First-principles data

* Mg6CoO8 (Fm-3m): r²SCAN+U mean Mg on-site force constant 189 N/m, mean Co on-site force constant 556 N/m, mean O on-site force constant 217 N/m